* CoPd6B3 (P63mc), double counting: fixed, bands: pbesol, kelvin: 600: PBEsol+DMFT at 600 K with a fixed double counting relative DMFT spectral weight of the magnetic ions at the poorer gap edge (taken as 0 for no gap or a gap set by a wide band) 0.00 %
* Rh2Sr3O7 (I4/mmm): r2SCAN+DMFT at 600 K relative DMFT spectral weight of the magnetic ions at the poorer gap edge (taken as 0 for no gap or a gap set by a wide band) 0.00 %
* TiNb2Fe4Al (P4/mmm), double counting: fixed, bands: pbesol, kelvin: 600: PBEsol+DMFT at 600 K with a fixed double counting relative DMFT spectral weight of the magnetic ions at the poorer gap edge (taken as 0 for no gap or a gap set by a wide band) 0.00 %
* CaMn2Ge2 (I4/mmm): r2SCAN+DMFT at 600 K with a fixed double counting relative DMFT spectral weight of the magnetic ions at the poorer gap edge (taken as 0 for no gap or a gap set by a wide band) 0.00 %, DMFT lasting moment m averaged over the Mn sites 3.05 μB
* Be3Rh5Co4 (P4/mmm), double counting: fixed, bands: r2scan, kelvin: 600: r2SCAN+DMFT at 600 K with a fixed double counting relative DMFT spectral weight of the magnetic ions at the poorer gap edge (taken as 0 for no gap or a gap set by a wide band) 0.00 %
* FeSbO2F2 (C2/c), double counting: following, bands: pbesol, kelvin: 600: PBEsol+DMFT at 600 K with no U on the anions relative DMFT spectral weight of the magnetic ions at the poorer gap edge (taken as 0 for no gap or a gap set by a wide band) 23 %
* Hf4CoAg (F-43m), double counting: fixed, bands: r2scan, kelvin: 600: r2SCAN+DMFT at 600 K with a fixed double counting relative DMFT spectral weight of the magnetic ions at the poorer gap edge (taken as 0 for no gap or a gap set by a wide band) 0.00 %
* Co6Ta6Si (R-3m): r2SCAN+DMFT at 600 K with a fixed double counting relative DMFT spectral weight of the magnetic ions at the poorer gap edge (taken as 0 for no gap or a gap set by a wide band) 0.00 %
* Fe6ZrGe6 (P6/mmm): PBEsol+DMFT at 600 K with a fixed double counting relative DMFT spectral weight of the magnetic ions at the poorer gap edge (taken as 0 for no gap or a gap set by a wide band) 0.00 %, DMFT lasting moment m averaged over the Fe sites 1.20 μB
* Cu4Na3O8 (C2/m), double counting: following, bands: r2scan, kelvin: 600: r2SCAN+DMFT at 600 K relative DMFT spectral weight of the magnetic ions at the poorer gap edge (taken as 0 for no gap or a gap set by a wide band) 0.00 %
* AlNiY3S7 (P63), double counting: fixed, bands: r2scan, kelvin: 600: r2SCAN+DMFT at 600 K with a fixed double counting relative DMFT spectral weight of the magnetic ions at the poorer gap edge (taken as 0 for no gap or a gap set by a wide band) 0.00 %
* Ti6NiN7 (P21/m), double counting: fixed, bands: pbesol, kelvin: 600: PBEsol+DMFT at 600 K with a fixed double counting relative DMFT spectral weight of the magnetic ions at the poorer gap edge (taken as 0 for no gap or a gap set by a wide band) 0.00 %